UTe4Br5 (space group P-1), (010) surface, ending in Br over Br, Br and Br by r2SCAN+rVV10 → change in distance of the outermost Br atoms from the slab midplane on relaxation 0.12 angstrom
HfMnSi (space group Pnma), (001) surface, ending in Mn over Si by DFT (r2SCAN) → change in distance of the outermost Mn atoms from the slab midplane on relaxation 0.04 angstrom
double perovskite Sr2TmSbO6 (010), O termination above O and SrO by DFT (r2SCAN) → change in distance of the outermost O atoms from the slab midplane on relaxation -0.35 angstrom
MgAu2 (space group Cmcm), (001) surface, ending in MgAu2 over MgAu2 by DFT (r2SCAN) → change in distance of the outermost Mg atoms from the slab midplane on relaxation 0.07 angstrom, change in distance of the outermost Au atoms from the slab midplane on relaxation -0.02 angstrom